{"formula": "ZnSe0.125Te0.875/ZnTe heterostructure, (110) orientation, at the in-plane lattice constant of ZnTe", "xc": "HSE06 + SOC", "conduction-band offset (ZnTe minus ZnSe0.125Te0.875) [eV]": 0.234, "valence-band offset (ZnSe0.125Te0.875 minus ZnTe) [eV]": -0.039, "calculated band gap of ZnSe0.125Te0.875 [eV]": 1.794, "calculated band gap of ZnTe [eV]": 1.989}
{"formula": "GaAs/Al0.125Ga0.875As0.9375P0.0625 heterostructure, (001) orientation, at the in-plane lattice constant of GaAs", "xc": "HSE06 + SOC", "conduction-band offset (Al0.125Ga0.875As0.9375P0.0625 minus GaAs) [eV]": 0.095, "valence-band offset (GaAs minus Al0.125Ga0.875As0.9375P0.0625) [eV]": 0.092, "calculated band gap of GaAs [eV]": 1.304, "calculated band gap of Al0.125Ga0.875As0.9375P0.0625 [eV]": 1.491}
{"formula": "Hg0.375Cd0.125Mg0.5Te/Hg0.125Cd0.875Te heterostructure, (001) orientation, at the in-plane lattice constant of CdTe", "xc": "HSE06 + SOC", "conduction-band offset (Hg0.125Cd0.875Te minus Hg0.375Cd0.125Mg0.5Te) [eV]": -0.137, "valence-band offset (Hg0.375Cd0.125Mg0.5Te minus Hg0.125Cd0.875Te) [eV]": -0.165, "calculated band gap of Hg0.375Cd0.125Mg0.5Te [eV]": 1.31, "calculated band gap of Hg0.125Cd0.875Te [eV]": 1.01}
{"formula": "NaNbO3/NaSbO3 on NaTa0.5Sb0.5O3(001)", "xc": "a dielectric-dependent hybrid + SOC", "remark": "this method failed a lab check: barrier for electrons", "conduction-band offset (NaSbO3 minus NaNbO3) [eV]": -0.574}
{"formula": "GaSb/In0.125Al0.875As0.125Sb0.875 on GaSb(110)", "xc": "HSE06 + SOC", "conduction-band offset (In0.125Al0.875As0.125Sb0.875 minus GaSb) [eV]": 0.402, "valence-band offset (GaSb minus In0.125Al0.875As0.125Sb0.875) [eV]": 0.406, "calculated band gap of GaSb [eV]": 0.593, "calculated band gap of In0.125Al0.875As0.125Sb0.875 [eV]": 1.401}
{"formula": "PbSnO3/Sr0.5Pb0.5HfO3 on PbSnO3(001)", "xc": "a dielectric-dependent hybrid + SOC", "remark": "this method failed a lab check: barrier for electrons", "conduction-band offset (Sr0.5Pb0.5HfO3 minus PbSnO3) [eV]": 1.465}
{"formula": "β-Al1.25Ga0.75O3/β-Al0.25Ga1.75O3 heterostructure, (010) orientation, at the in-plane lattice constant of β-Al1.25Ga0.75O3", "xc": "a dielectric-dependent hybrid + SOC", "conduction-band offset (β-Al0.25Ga1.75O3 minus β-Al1.25Ga0.75O3) [eV]": -1.12, "calculated band gap of β-Al1.25Ga0.75O3 [eV]": 6.74, "calculated band gap of β-Al0.25Ga1.75O3 [eV]": 5.50}
{"formula": "La0.5Bi0.5ScO3/SrTiO3 on AgTaO3(001)", "xc": "a dielectric-dependent hybrid + SOC", "remark": "this method failed a lab check: barrier for electrons", "conduction-band offset (SrTiO3 minus La0.5Bi0.5ScO3) [eV]": -1.014}
{"formula": "LaScO3/Ba0.5Sr0.5TiO3 on Ba0.5Sr0.5TiO3(001)", "xc": "a dielectric-dependent hybrid + SOC", "remark": "this method failed a lab check: barrier for electrons", "conduction-band offset (Ba0.5Sr0.5TiO3 minus LaScO3) [eV]": -2.71}
{"formula": "NaNbO3/YSc0.25In0.75O3 heterostructure, (001) orientation, at the in-plane lattice constant of NaNbO3", "xc": "a dielectric-dependent hybrid + SOC", "remark": "this method failed a lab check: barrier for electrons", "conduction-band offset (YSc0.25In0.75O3 minus NaNbO3) [eV]": 2.422}
{"formula": "β-Al0.5In0.5GaO3/β-Al1.25In0.5Ga0.25O3 heterostructure, (001) orientation, at the in-plane lattice constant of β-Al0.5In0.5GaO3", "xc": "a dielectric-dependent hybrid + SOC", "conduction-band offset (β-Al1.25In0.5Ga0.25O3 minus β-Al0.5In0.5GaO3) [eV]": 0.430, "calculated band gap of β-Al0.5In0.5GaO3 [eV]": 4.664, "calculated band gap of β-Al1.25In0.5Ga0.25O3 [eV]": 5.479}
{"formula": "In0.25Al0.75P/In0.3125Al0.1875Ga0.5P heterostructure, (001) orientation, at the in-plane lattice constant of AlP", "xc": "HSE06 + SOC", "conduction-band offset (In0.3125Al0.1875Ga0.5P minus In0.25Al0.75P) [eV]": 0.306, "valence-band offset (In0.25Al0.75P minus In0.3125Al0.1875Ga0.5P) [eV]": -0.322, "calculated band gap of In0.25Al0.75P [eV]": 2.065, "calculated band gap of In0.3125Al0.1875Ga0.5P [eV]": 2.049}
{"formula": "In0.8125Ga0.1875As/In0.5Al0.375Ga0.125As0.875P0.125 heterostructure, (001) orientation, at the in-plane lattice constant of InP", "xc": "HSE06 + SOC", "conduction-band offset (In0.5Al0.375Ga0.125As0.875P0.125 minus In0.8125Ga0.1875As) [eV]": 0.533, "valence-band offset (In0.8125Ga0.1875As minus In0.5Al0.375Ga0.125As0.875P0.125) [eV]": 0.310, "calculated band gap of In0.8125Ga0.1875As [eV]": 0.421, "calculated band gap of In0.5Al0.375Ga0.125As0.875P0.125 [eV]": 1.27}
{"formula": "β-AlGaO3/β-Al0.75In0.25GaO3 heterostructure, (001) orientation, at the in-plane lattice constant of β-Ga2O3", "xc": "a dielectric-dependent hybrid + SOC", "conduction-band offset (β-Al0.75In0.25GaO3 minus β-AlGaO3) [eV]": -0.484, "calculated band gap of β-AlGaO3 [eV]": 6.044, "calculated band gap of β-Al0.75In0.25GaO3 [eV]": 5.496}
{"formula": "In0.875Ga0.125As/InP heterostructure, (001) orientation, at the in-plane lattice constant of InP", "xc": "HSE06 + SOC", "conduction-band offset (InP minus In0.875Ga0.125As) [eV]": 0.460, "valence-band offset (In0.875Ga0.125As minus InP) [eV]": 0.555, "calculated band gap of In0.875Ga0.125As [eV]": 0.369, "calculated band gap of InP [eV]": 1.38}
{"formula": "In0.8125Al0.1875As/ZnS0.25Te0.75 on InP(110)", "xc": "HSE06 + SOC", "remark": "this method failed a lab check: barrier for electrons", "conduction-band offset (ZnS0.25Te0.75 minus In0.8125Al0.1875As) [eV]": 0.769}